Simulation summary

We ran DFT (PBEsol) on BaPtBiO$_6$ in P312 (+1% [11$\bar{2}$0] uniaxial strain, lateral dimensions fixed) and found that its wavenumber of the lowest-lying optical phonon at the Brillouin zone centre (negative if imaginary) is 87.14 cm⁻¹.
We ran PBE0 on Si on Al's site next to Y on Al's site in wurtzite AlN in P63mc and found that its (0/+) thermodynamic transition level above the valence band edge is 5.61 eV and its acceptor ionization energy (−/0) is 5.76 eV.
We ran hybrid DFT (HSE06) on Ta$_3$Nb$_4$ in I4/mmm (+1.5% biaxial strain parallel to (110)) and found that its computed bandgap is 0.00 eV.
When SrAl$_2$GeO$_6$ in C2/c is calculated with hybrid DFT (HSE06), the computed smallest valence-to-conduction band separation at the same k-point is 5.95 eV and the computed band gap with SOC is 5.61 eV.
When Fe$_2$Ru$_2$Ir$_5$ in C2/m is calculated with DFT (r2SCAN), the Fe 3d orbital occupancy per atom is 6.5, the occupied Fe 3d band centre relative to E$_F$ is -3.49 eV, the Ru 4d orbital occupancy per atom is 7.2, the occupied Ru 4d band centre relative to E$_F$ is -3.28 eV, the Ir 5d orbital occupancy per atom is 7.9 and the occupied Ir 5d band centre relative to E$_F$ is -3.76 eV.
We ran DFT (r2SCAN) on La$_3$Ti$_2$N$_6$ in I4/mmm and found that its N 2p orbital occupancy per atom is 4.0 and its occupied N 2p band centre relative to E$_F$ is -2.11 eV.
When a magnesium-on-yttrium substitution (MgY) in Ba$_2$YGaTe$_5$ in Cmc2$_1$ is calculated with hybrid DFT (HSE06) (remark: further charges may be stable), the (−/+) thermodynamic transition level above the valence band edge is 0.21 eV and the (−/+) thermodynamic transition level below the conduction band edge is 0.87 eV.
We ran r²SCAN+rVV10 on P4/nmm CuMnAs(001) on P4/nmm Bi2OS2(001) and found that its shortest interatomic distance across the interface is 2.25 Å.
When AgSn5Te6 in C2/m is calculated with r²SCAN+rVV10, the bulk resistivity times mean free path along the axis where the product is largest is 34.2 ×10⁻¹⁶ Ω m².
We ran r²SCAN with spin–orbit coupling on electrons in Cu3PSe4 in I-42m (remark: The undoped crystal's own electrons and holes change the coefficient by 10 μV/K or more up to 10¹⁸ per cm³ at 300 K, up to 10¹⁹ at 600 K and up to 10²⁰ at 900 K, and the second set's often at heavier doping and lower temperature too. Those values hang on the gap, and on giving electrons and holes the same relaxation time. r2SCAN usually makes a gap too narrow. HSE06 gives these bands a gap of 0.89 eV) and found that its peak relaxation-time-normalized power factor at 300 K is 5.8 ×10¹⁰ W/(m K² s), its peak relaxation-time-normalized power factor at 600 K is 16 ×10¹⁰ W/(m K² s) and its peak relaxation-time-normalized power factor at 900 K is 32 ×10¹⁰ W/(m K² s).
When NiMn$_2$Ti$_3$(PO$_4$)$_6$ in R3 is calculated with r²SCAN+U, the d$_{NN}$(P–O) is 1.48 Å, the d$_{NN}$(Ti–O) is 1.87 Å, the d$_{NN}$(Ni–O) is 1.98 Å and the d$_{NN}$(Mn–O) is 2.16 Å.
We ran r²SCAN+rVV10 on MnPSe4 in C2/m and found that its magnetization is 0.21 T and its spin polarization P at the Fermi energy is -20 %.
We ran DFT (r2SCAN) on Li3BrICl in Cc and found that its wavenumber of the lowest-lying optical phonon at the Brillouin zone centre (negative if imaginary) is 37.65 cm⁻¹, its average ε$_∞$ is 2.759 and its zero-frequency electronic refractive index (directional average) is 1.661.
When BaRu$_4$Sn$_6$ in I$\bar{4}$2m is calculated with DFT (r2SCAN), the absorptive part ε$_2$ of the interband dielectric function averaged from 800 to 2500 nm is 17.
We ran DFT (r2SCAN) on BiInTeO6 in P-31c and found that its mean onsite force constant of the bismuth atoms is 135 N/m, its mean onsite force constant of the indium atoms is 287 N/m, its mean onsite force constant of the tellurium atoms is 696 N/m and its mean onsite force constant of the oxygen atoms is 200 N/m.
We ran r²SCAN+rVV10 on the random-alloy phase of W$_{0.949}$Sn$_{0.051}$S$_2$ in R3m and found that its volume per atom is 18.4 Å³ per atom.